DFT results

tetragonal ZnV2O4 in I41/a, No. 88 by r2SCAN+U -> mean Zn on-site force constant 166 N/m, mean V on-site force constant 310 N/m, mean O on-site force constant 221 N/m
marcasite-type CrSb2 by r2SCAN -> mean Cr on-site force constant 138 N/m, mean Sb on-site force constant 116 N/m
scheelite SrWO4 in I41/a, No. 88 by r2SCAN -> mean Sr on-site force constant 110 N/m, mean W on-site force constant 1024 N/m, mean O on-site force constant 268 N/m
tetragonal HfV2Ga4 in I4/mmm, No. 139 by r2SCAN -> mean Hf on-site force constant 147 N/m, mean V on-site force constant 180 N/m, mean Ga on-site force constant 145 N/m
hexagonal Ba2(NO3)(OH)3 in P-62m, No. 189 by r2SCAN -> mean Ba on-site force constant 106 N/m, mean N on-site force constant 921 N/m, mean H on-site force constant 279 N/m, mean O on-site force constant 342 N/m
cubic Mn3SnC in Pm-3m, No. 221 by r2SCAN -> mean Mn on-site force constant 132 N/m, mean Sn on-site force constant 107 N/m, mean C on-site force constant 200 N/m
hexagonal Zr5Sn3Si in P63/mcm, No. 193 by r2SCAN -> mean Zr on-site force constant 149 N/m, mean Sn on-site force constant 137 N/m, mean Si on-site force constant 171 N/m
triclinic Ni6O7 in P-1, No. 2 by r2SCAN+U -> mean Ni on-site force constant 258 N/m, mean O on-site force constant 187 N/m
monoclinic Er(OH)2Cl in P21/m, No. 11 by r2SCAN+rVV10 -> mean Er on-site force constant 233 N/m, mean O on-site force constant 392 N/m, mean H on-site force constant 275 N/m, mean Cl on-site force constant 68 N/m
LaNi2In in Pmma by r2SCAN -> mean La on-site force constant 92 N/m, mean Ni on-site force constant 87 N/m, mean In on-site force constant 95 N/m
orthorhombic Na2ZnS2 in Ibam, No. 72 by r2SCAN -> mean Na on-site force constant 32 N/m, mean Zn on-site force constant 111 N/m, mean S on-site force constant 97 N/m
Hg3CdSe4 in Pmn21 by r2SCAN+rVV10 -> mean Hg on-site force constant 66 N/m, mean Cd on-site force constant 86 N/m, mean Se on-site force constant 110 N/m
Ba2GaTaO6 in Fm-3m by r2SCAN -> mean Ba on-site force constant 138 N/m, mean Ga on-site force constant 200 N/m, mean Ta on-site force constant 482 N/m, mean O on-site force constant 180 N/m
Ce2(CN2)N2 in P-3m1 by r2SCAN -> mean Ce on-site force constant 242 N/m, mean C on-site force constant 827 N/m, mean N on-site force constant 310 N/m
Mg5Se4S in Immm by r2SCAN -> mean Mg on-site force constant 65 N/m, mean Se on-site force constant 96 N/m, mean S on-site force constant 86 N/m
Ag2MgP2S6 in C2/c by r2SCAN+rVV10 -> mean Ag on-site force constant 62 N/m, mean Mg on-site force constant 79 N/m, mean P on-site force constant 363 N/m, mean S on-site force constant 158 N/m
trigonal SiH in P-3m1, No. 164 by r2SCAN+rVV10 -> mean Si on-site force constant 285 N/m, mean H on-site force constant 107 N/m
YNiSb in F-43m by r2SCAN -> mean Y on-site force constant 148 N/m, mean Ni on-site force constant 87 N/m, mean Sb on-site force constant 142 N/m
orthorhombic LaLuO3 in Pnma, No. 62 by r2SCAN -> mean La on-site force constant 181 N/m, mean Lu on-site force constant 259 N/m, mean O on-site force constant 145 N/m
hexagonal NdTa7O19 in P-6c2, No. 188 by r2SCAN -> mean Nd on-site force constant 179 N/m, mean Ta on-site force constant 488 N/m, mean O on-site force constant 246 N/m
rhombohedral Co5AlO8 in R-3m, No. 166 by r2SCAN+U -> mean Co on-site force constant 389 N/m, mean Al on-site force constant 321 N/m, mean O on-site force constant 281 N/m
trigonal CsW3Cl9 in P-3, No. 147 by r2SCAN+U+rVV10 -> mean Cs on-site force constant 27 N/m, mean W on-site force constant 276 N/m, mean Cl on-site force constant 109 N/m
monoclinic Ge5Si11 in Cm, No. 8 by r2SCAN -> mean Ge on-site force constant 203 N/m, mean Si on-site force constant 215 N/m
rhombohedral NaZr2(PO4)3 in R-3c, No. 167 by r2SCAN -> mean Na on-site force constant 29 N/m, mean Zr on-site force constant 404 N/m, mean P on-site force constant 1019 N/m, mean O on-site force constant 349 N/m